Formula; Symmetry; Functional; Result
Mg2Hg2S3Te; #65; DFT (PBEsol); volume of the unit cell (16 atoms) 338.0 Å³
gamma-copper(I) bromide; -; r2SCAN meta-GGA; "volume of the unit cell 180.9 Å³; number of atoms in the cell 8"
FeCo3Pd3; #44; EAM (force field); "volume of the unit cell (14 atoms) 181.3 Å³; volume per atom 12.95 Å³"
CoPtSn8; #21; N12; volume of the unit cell (Z = 2) 445.4 Å³
BaHSI; P63mc; DFT (PBEsol); volume of the unit cell (8 atoms) 258.2 Å³
Nb2Rh2GaBi; I-42d; r²SCAN+rVV10; "volume of the unit cell (Z = 4) 455.7 Å³; volume per atom 18.99 Å³"
beta-Sn3N4; P63/m; MACE-MPA-0+D3(BJ) (machine-learned potential); "volume of the unit cell 235.0 Å³; number of formula units Z 2"
Ba4O3; P-43m; DFT (PBEsol); "volume of the unit cell 214.2 Å³; number of atoms in the cell 7"
Li2NiSb; #216; r2SCAN meta-GGA; "volume of the unit cell 227.5 Å³; number of atoms in the cell 16"
Pt(SeO3)2; #205; r2SCAN meta-GGA; "volume of the unit cell 502.6 Å³; number of formula units Z 4"
Mg2Ir5ZnB2; P4/mbm; r2SCAN meta-GGA; volume of the unit cell (20 atoms) 257.2 Å³
CsMnSb; P4/nmm; DFT (PBE); volume of the unit cell (6 atoms) 203.8 Å³
Si5Ge3; P1; DFT (PBEsol); "volume of the unit cell 151.3 Å³; number of atoms in the cell 8"
bcc potassium; -; DFT-LDA; "volume of the unit cell 125.0 Å³; number of atoms in the cell 2; volume per atom 62.50 Å³"
Ge2SSe; Pmn21; r²SCAN+rVV10; "volume of the unit cell 178.5 Å³; number of formula units Z 2"
K2Zn3O4; C2/c; r2SCAN meta-GGA; "volume of the unit cell (Z = 4) 522.0 Å³; volume per atom 14.50 Å³"
AgZrCl7; P-1; r²SCAN+rVV10; volume of the unit cell (Z = 2) 475.2 Å³
YGaTe3; #36; rev-vdW-DF2; "volume of the unit cell 678.8 Å³; number of atoms in the cell 20"
AuSb2; Fm-3m; DFT-LDA; "volume of the unit cell 305.5 Å³; number of atoms in the cell 12; volume per atom 25.46 Å³"
body-centered cubic silver phosphate; -; r2SCAN meta-GGA; "volume of the unit cell 217.9 Å³; number of atoms in the cell 16; volume per atom 13.62 Å³"
BiNiO2F; P4mm; r²SCAN+rVV10; "volume of the unit cell (5 atoms) 64.55 Å³; volume per atom 12.91 Å³"
9R-BaRuO3; R-3m; SevenNet-l3i5 (machine-learned potential); "volume of the unit cell (hexagonal axes) 645.4 Å³; number of formula units Z 9"
Cs2Ir2PtGe3; Cmcm; DFT (PBEsol); "volume of the unit cell 810.6 Å³; number of formula units Z 4"
wurtzite copper(I) iodide; -; GFN1-xTB (tight binding); "volume of the unit cell 118.9 Å³; number of formula units Z 2"
LiNiFeO4; P-1; r2SCAN meta-GGA; "volume of the unit cell 135.2 Å³; number of formula units Z 2"
Y2AlN3; #71; r2SCAN meta-GGA; "volume of the unit cell (Z = 2) 152.9 Å³; volume per atom 12.74 Å³"
chalcopyrite copper gallium telluride; #122; DFT (PBEsol); "volume of the unit cell (16 atoms) 428.8 Å³; volume per atom 26.80 Å³"
Y3ScCu4; #123; HSE06 hybrid DFT; "volume of the unit cell 162.5 Å³; number of formula units Z 1"
Rh2ZnAl; #123; AM05; volume of the unit cell (Z = 1) 52.30 Å³
TiFeAs; #189; r2SCAN meta-GGA; "volume of the unit cell 125.1 Å³; number of formula units Z 3"
CsRb2KF4; #44; PET-MAD-S 1.6 (machine-learned potential); volume of the unit cell (16 atoms) 375.5 Å³
Cs2NaYI6; Fm-3m; r²SCAN+rVV10; volume of the unit cell (Z = 4) 1775 Å³